DFT results

- vacancy-ordered double perovskite cesium titanium iodide: MS0 unit cell volume 1625 Å³, number of atoms in the cell 36